DFT (LDA) gives C<sub>2</sub>Ti<sub>3</sub>Zr [#6] a ΔH<sub>f</sub> of -0.67 eV atom⁻¹. DFT-r2SCAN gives F<sub>18</sub>Fe<sub>3</sub>K<sub>4</sub>Na<sub>5</sub> [#164] a largest on-site spin moment of 4.290 μB. DFT-HSE06 gives FeO<sub>3</sub>Sr [#12] a calculated single-spin-channel band gap of 1.53 eV. r2SCAN with HSE06 band edges gives substitutional fluorine on the oxygen site (F<sub>O</sub>) in Cu<sub>2</sub>GaInO<sub>4</sub> [#164] (Wyckoff position 2d (1/3, 2/3, 0.42)) a charge-state transition level (+/0) referenced to the VBM of 1.79 eV and a charge-state transition level (+/0) under the CBM of 0.08 eV.